First-principles data

DD-r²SCANH run on fluorite-type MgF2 finished: calculated Eg = 12.40 eV; vs measured: MgF2 (P42/mnm): band gap 12.2 eV
r²SCAN run on fcc Zr(111) surface finished: γ_surf = 1.64 J m-2; vs measured: Zr (α (hcp), P63/mmc): mean surface energy 1.9 J/m²
r²SCAN run on cubic TmNi4Cd(100) surface (F-43m, #216), a half-occupied layer of Cd termination above 2 Ni finished: work function Φ = 4.36 eV
r²SCAN with spin–orbit coupling run on orthorhombic CuPSe (Pnma, #62) (remark: The undoped crystal's own electrons and holes change the coefficient by 10 μV/K or more up to 10²¹ per cm³ at 300 K, up to 10²¹ at 600 K and up to 10²¹ at 900 K, and the second set's often at heavier doping and lower temperature too. Those values, of which some even have their sign reversed, hang on the overlap, and on giving electrons and holes the same relaxation time. r2SCAN can close a real gap) finished: intrinsic σ/τ along the a axis at 300 K = 26 ×10¹⁸ per Ω m s, intrinsic σ/τ along the a axis at 600 K = 28 ×10¹⁸ per Ω m s, intrinsic σ/τ along the a axis at 900 K = 30 ×10¹⁸ per Ω m s, intrinsic electrical conductivity in the b direction divided by the relaxation time at 300 K = 83 ×10¹⁸ per Ω m s, intrinsic electrical conductivity in the b direction divided by the relaxation time at 600 K = 98 ×10¹⁸ per Ω m s, intrinsic electrical conductivity in the b direction divided by the relaxation time at 900 K = 120 ×10¹⁸ per Ω m s
r²SCAN run on rhombohedral Mg4RhPd2Au (R-3m, #166), +2% strain applied along the [0001] axis finished: lowest q = 0 optical phonon frequency ν_opt (minus sign if imaginary) = 78.86 cm-1
r²SCAN+rVV10 run on K2HfSe3 (C2/m) finished: distance between the nearest hafnium and selenium atoms = 2.70 Å, distance between the nearest potassium and selenium atoms = 3.08 Å
r²SCAN run on tetragonal SrAu4Cd2 (I4/mmm, #139) finished: Vzz(Sr) = -0.25 ×10²¹ V/m², EFG asymmetry parameter η at the Sr site = 0.00, Sr quadrupolar coupling constant CQ (absolute value) = 1.88 MHz, highest pure quadrupole resonance frequency of strontium = 0.313 MHz, Vzz(Cd) = -1.08 ×10²¹ V/m², EFG asymmetry parameter η at the Cd site = 0.00
r²SCAN run on tetragonal HfAl2 (I41/amd, #141) finished: Vzz(Hf) = -8.30 ×10²¹ V/m², EFG asymmetry parameter η at the Hf site = 0.49, Hf quadrupolar coupling constant CQ (absolute value) = 676 MHz, highest pure quadrupole resonance frequency of hafnium = 141 MHz
r²SCAN run on orthorhombic Ag3SnF8 (C222, #21) finished: total spin mag. moment incl. SO coupling = 0.97 μB per formula unit
r²SCAN with spin–orbit coupling run on CaAgTeBr (R-3m) finished: SOC-induced valence-band spin splitting = 0.00 meV, valence-band linear Rashba/Dresselhaus spin-splitting coefficient = 0.00 eV Å, spin splitting of the conduction band = 0.00 meV, spin-splitting parameter α of the conduction band = 0.00 eV Å
r²SCAN+U+rVV10 run on C10H18MnN4O10 (C2/m) finished: first-order pressure coefficient of the electronic gap = -167 meV/GPa, calculated ∂Eg/∂(ln V) = 3.69 eV, calculated rate of change of the minimum vertical gap with the natural logarithm of volume = 3.57 eV, log-log slope of magnetic moment versus volume = -0.01, hydrostatic bulk modulus = 22.1 GPa
r²SCAN+rVV10 run on monoclinic Sr3Ag2Bi4 (C2/m, #12) finished: lightness in the CIE L*a*b* color space = 71, CIELAB a* (+ red, − green) = -1, colour coordinate b* = -6, CIELAB chroma C* = 6
r²SCAN+rVV10 run on MoP (10-11)/Cu2CdSiSe4 (110) interface finished: minimum distance across the interface d_min = 2.33 Å, interface dipole barrier = 0.0560 eV
LAK run on orthorhombic Ga5N3O3 (Pmm2, #25), cell parameters taken from Al5N3O3 finished: calculated minimum direct band gap = 2.683 eV
PET-MAD-S 1.6 (machine-learned potential) run on cubic YPt4Ag (F-43m, #216) finished: Voigt–Reuss–Hill shear modulus = 80.52 GPa, VRH Young's modulus = 207.2 GPa, C11 = 239.7 GPa, C12 = 122.9 GPa, C44 = 99.80 GPa, isotropic Poisson ratio (VRH) = 0.287
HSE run on rhombohedral Sr3Lu4O9 (R3, #146) finished: calculated Eg = 4.97 eV
r²SCAN+U run on Sr2YNpO6 (P21/c) finished: energy above hull (E_hull) = 0.0 meV/atom, ρ = 6.50 g cm⁻³
r²SCAN run on AlN, Y-Zr pair (Y_Al–Zr_Al) finished: lowest obtained energy ΔE_min at 4.37 Å defect spacing and charge +1, measured from the closest-pair configuration = -0.01 eV
HSE run on orthorhombic Nb4Mo3Pt (Pmmm, #47) finished: lowest q = 0 optical phonon frequency ν_opt (minus sign if imaginary) = 98.53 cm-1
r²SCAN+rVV10 with HSE06 band edges run on wurtzite ZnTe (P63mc, #186), Ho atom occupying a Zn lattice site, defect formation energy minimized over growth conditions finished: ΔEf(q = +1) with the Fermi energy at the VBM = 0.59 eV, ΔEf(q = -1) with the Fermi energy at the VBM = 4.22 eV, ΔEf(q = -2) with the Fermi energy at the VBM = 6.74 eV, ΔEf(q = -3) with the Fermi energy at the VBM = 8.83 eV
r²SCAN+U run on rhombohedral AcCo2PaO6 (R-3, #148) finished: volume = 15.5 Å³ per atom
r²SCAN+rVV10 run on hexagonal La3MgBi5 (P63/mcm, #193) finished: resistivity–mean free path product along the worst axis = 37.1 ×10⁻¹⁶ Ω m²
r²SCAN+rVV10 shifted to the HSE06 gap run on monoclinic TmSc2In3Se6 (C2/m, #12) finished: refractive index extrapolated to infinite wavelength = 3.12, electronic part of the relative permittivity (εel) = 9.70, real refractive index (589 nm) = 3.80, static electronic birefringence = 0.262, birefringence at 589 nm = 0.570, direct absorption onset at α = 1 μm⁻¹ = 1.77 eV
r²SCAN run on BaRu2Ge2 (Fddd) finished: energy below which phonons contribute half of the electrical resistivity at 77 K = 11 meV
HSE run on cubic TiNi2 (Fd-3m, #227), +1.6% strain applied along the [001] axis (remark: without LO-TO splitting) finished: maximum zone-center phonon frequency (no LO-TO splitting) = 413 cm-1
r²SCAN+U run on tetragonal CrGeSbO6 (P42nm, #102), at a temperature of 600 K finished: a-axis lattice thermal conductivity = 13 W/(m K), LTC along the b-axis = 13 W/(m K), c-axis lattice thermal conductivity = 17 W/(m K)
r²SCAN+rVV10 run on monoclinic TlGdP2Se6 (P21, #4) finished: Vzz(Tl) = 4.89 ×10²¹ V/m², EFG asymmetry parameter η at the Tl site = 0.21, Vzz(Gd) = -5.89 ×10²¹ V/m², EFG asymmetry parameter η at the Gd site = 0.88, Gd quadrupolar coupling constant CQ (absolute value) = 181 MHz, highest pure quadrupole resonance frequency of gadolinium = 102 MHz
r²SCAN run on FeNi2Pd8 (C2/m) finished: ħω_p = 4.40 eV, rms Fermi velocity ⟨v_F²⟩^(1/2) = 3.77 ×10⁵ m/s, interconnect figure of merit ρλ = 13.9 ×10⁻¹⁶ Ω m², plasma frequency along the direction where it is lowest = 4.03 eV, max. plasma freq. = 4.90 eV, resistivity–mean free path product along the best axis = 12.8 ×10⁻¹⁶ Ω m²
HSE run on orthorhombic MgCdZnS3(100) surface (Imm2, #44), 7.9 Å slab finished: calculated Eg = 3.28 eV
HSE12s run on PtAl4Sn (P4/mmm), on the lattice of PtAl4Ge finished: D(E) averaged from about 0.2 eV below to about 0.2 eV above EF = 0.157 states/eV per atom
GGA-PBEsol run on triclinic Sr2MgWO6 (P-1, #2) finished: ρ = 6.499 g cm⁻³, mean NN distance = 2.063 Å, a-axis length = 5.547 Å, unit-cell parameter b = 5.547 Å, c-axis length = 5.587 Å, ⟨dNN⟩ (W site, 6-fold coordination) = 1.919 Å
r²SCAN+rVV10 run on Y3AlC3 (Pmma) finished: imaginary dielectric function ε2 (interband only) at 3 eV = 8.4, imaginary dielectric function ε2 (interband only) at 5 eV = 5.8